Calculated properties

At the r²SCAN + spin-orbit coupling level, p-type transport in Al1 F1 Ge1 Sr1 (space group P4/nmm) (remark: The undoped crystal's own electrons and holes change the coefficient by 10 μV/K or more up to 10²⁰ per cm³ at 300 K, up to 10²⁰ at 600 K and up to 10²¹ at 900 K, and the second set's often at heavier doping and lower temperature too. Those values hang on the overlap, and on giving electrons and holes the same relaxation time. r2SCAN can close a real gap. HSE06 gives these bands no gap) shows a maximum S²σ/τ at 300 K of 19 ×10¹⁰ W/(m K² s), a maximum S²σ/τ at 600 K of 39 ×10¹⁰ W/(m K² s) and a maximum S²σ/τ at 900 K of 54 ×10¹⁰ W/(m K² s).

According to HSE, Ag1 F6 Sr1 Zn1 (space group C2/c) has a calculated energy gap of 2.9 eV.

According to DD-RSH-CAM, Sr3WO6 (tristrontium tungstate) (space group P2_1/c) has a calculated maximum gap around the Fermi energy of 6.061 eV and a calculated energy gap between occupied and unoccupied states of 6.061 eV.

At the r²SCAN+rVV10 level, C6H6N4O3Pb (space group P-1) shows a mean Bader charge on lead atoms of 1.46 e, a mean Bader charge on carbon atoms of 0.45 e, a mean Bader charge on oxygen atoms of -1.26 e, a mean Bader charge on nitrogen atoms of -0.52 e and a mean Bader charge on hydrogen atoms of 0.28 e.

At the r²SCAN with HSE06 band edges level, S on N's site in Sr(SCN)2 (space group C2/c) shows a zero-phonon energy for electron capture at a centre of charge +1 of 2.70 eV, a ⟨ħω⟩ (e⁻ capture, initial q = +1) of 35 meV and a luminescence band maximum for radiative capture of an electron by the defect with charge +1 of 1.77 eV.

According to HSE, F8 Na1 Sr1 Zn2 (space group I-4) has a calculated bandgap E_g for a single spin orientation of 7.99 eV.

According to r²SCAN + spin-orbit coupling, tetragonal LaBiOS2 (remark: The undoped crystal's own electrons and holes change the coefficient by 10 μV/K or more up to 10¹⁸ per cm³ at 600 K and up to 10¹⁹ at 900 K, and the second set's often at heavier doping and lower temperature too. Those values, of which some even have their sign reversed, hang on the gap, and on giving electrons and holes the same relaxation time. r2SCAN usually makes a gap too narrow. HSE06 gives these bands a gap of 0.68 eV) has an intrinsic Seebeck coefficient at 300 K of -200 μV/K, an intrinsic Seebeck coefficient at 600 K of -134 μV/K and an intrinsic Seebeck coefficient at 900 K of -128 μV/K.

At the r²SCAN level, Ca1 Cr1 O1 Te2 (space group C2/m) shows a normalized volume derivative of the magnetic moment, (V/M)(dM/dV) of 0.77 and a bulk modulus −V(∂P/∂V) of 56.5 GPa.

At the r²SCAN level, Cs1 I4 K2 Tl1 (space group P2/m) shows a min. optical phonon freq. at Γ (imag. as negative) of 22.22 cm^-1.

At the r²SCAN level, Nb1 Ti1 (space group P2_1/m) shows a cell volume per atom of 18 Å³/atom.

According to r²SCAN, Sc5Co2IrIn2 (space group P4/mbm) has a Sc 3d contribution to N(E_F) in states per eV per Sc atom of 0.56, a Co 3d contribution to N(E_F) in states per eV per Co atom of 0.36, an Ir 5d contribution to N(E_F) in states per eV per Ir atom of 0.12, an In 5s contribution to N(E_F) in states per eV per In atom of 0.029 and an In 5p contribution to N(E_F) in states per eV per In atom of 0.33.

At the r²SCAN level, Ge2 Rh4 Sc1 (space group Pnma) shows a mean atoms-in-molecules (AIM) basin volume for Sc of 10.3 Å3, a mean atoms-in-molecules (AIM) basin volume for Rh of 17.0 Å3 and a mean atoms-in-molecules (AIM) basin volume for Ge of 12.7 Å3.

According to GGA-PBEsol, Pb1 Sb3 (space group R-3m) has an average DOS within approximately ±0.2 eV of the Fermi level of 0.313 states/eV per atom.

At the r²SCAN+rVV10 level, Ga1 La2 P1 (space group Cmcm) shows a 5d orbital population per La atom (occupied states) of 2.0, a 4f orbital population per La atom (occupied states) of 0.1, an occupied La 4f band centre relative to E_F of -1.62 eV, a 4s orbital population per Ga atom (occupied states) of 1.1, an occupied Ga 4s band centre relative to E_F of -5.74 eV and a 4p orbital population per Ga atom (occupied states) of 2.3.

According to r²SCAN+U and HSE06, CaU(PO4)2 (space group Pnma) has a static dielectric constant κ of 10.

According to DFT-LDA, L12 CrPt3 (space group Pm-3m) has an average DOS within approximately ±0.4 eV of the Fermi level of 1.063 states/eV per atom, a spin polarisation near the Fermi level of 59.76 %, a highest spin moment of any atom of 2.551 Bohr magnetons, a magnetocrystalline anisotropy energy (MAE, easy axis positive) of 0.000 meV atom⁻¹, a magnetocrystalline anisotropy energy per unit volume (positive values favor an easy axis) of 0.000 MJ/m³ and a μ_orb of the most magnetic element of 0.103 Bohr magnetons. Experiment gives it an ordered moment of 2.22 μB (for Cr, 300 K, ordered alloy).

At the DFT-LDA level, Mn1 P1 Rh1 (space group P-62m) (remark: doubtful: it includes the strain energy of another functional's geometry) shows an E_form of -0.5 eV/atom.

At the HSE06 + spin-orbit coupling level, electrons in BaLa2PtO5 (space group P4/mbm) shows a thermopower at 300 K for a doping level of 1e+18 cm⁻³ of -500 μV/K, a thermopower at 300 K for a doping level of 1e+19 cm⁻³ of -304 μV/K, a thermopower at 300 K for a doping level of 1e+20 cm⁻³ of -129 μV/K and a thermopower at 300 K for a doping level of 1e+21 cm⁻³ of -38 μV/K.

At the r²SCAN level, Ge2 Ir1 Ni1 (space group P2_1/c) (-1.5% biaxial strain in the (001) plane) shows an average DOS within approximately ±0.4 eV of the Fermi level of 0.304 states/eV per atom, a strain energy of 5.122 meV atom⁻¹ and an average in-plane stress (σ_xx + σ_yy)/2 (tensile > 0) of -3.798 GPa.

At the HSE level, Br6 In1 Na1 Sr2 (space group R3) shows a calculated energy gap of 4.2 eV.

At the r²SCAN level, Al3 Hf1 Pd4 (space group R-3m) shows a principal EFG component V_zz at the Hf site of -3.69 ×10²¹ V/m², a η of the EFG at Hf of 0.00, a Hf quadrupolar coupling magnitude of 301 MHz and a max. NQR freq. (Hf) of 64.5 MHz.

According to r²SCAN with HSE06 band edges, a Sb-on-Zn antisite in Li3 O6 Sb1 Zn2 (space group C2/m) (in the growth that favours it most) (remark: further charges may be stable) has a defect formation energy at the valence band maximum (q = +3) of -5.98 eV, a defect formation energy at the valence band maximum (q = +2) of -2.80 eV and a defect formation energy at the valence band maximum (q = +1) of -0.19 eV.

At the MACE-MPA-0 (machine-learned potential) level, In1 Ru2 Ta1 (space group Fm-3m) shows an E_form of -0.3 eV/atom.

According to r²SCAN, the 151Eu Mössbauer parameters of Co1 Eu1 O1 Se1 (space group P6_3mc) has a Eu isomer shift δ (vs. EuF3) of -8.4 mm/s.